W-Ni compound W6Ni7 (R-3m)
functional: r2SCAN
remark: the magnetic order is undecided
largest local moment: 0.47 μB
net magnetization: 0.21 T
absolute value of the spin polarization at EF: 2 %
FM stabilisation energy against the most favourable competing order: 1 meV per magnetic atom

Li4Cu5O10 (C2/m)
functional: r2SCAN
largest local moment: 0.30 μB
net magnetization: 0.00 T
FM stabilisation energy against the most favourable competing order: -2 meV per magnetic atom

FeScGeSe5 (Pmn21)
functional: r²SCAN+rVV10
largest local moment: 3.42 μB
net magnetization: 0.00 T
FM stabilisation energy against the most favourable competing order: -374 meV per magnetic atom

Ca3YbVO5 (Cm)
functional: r²SCAN+U
largest local moment: 2.26 μB
net magnetization: 0.00 T
FM stabilisation energy against the most favourable competing order: -11 meV per magnetic atom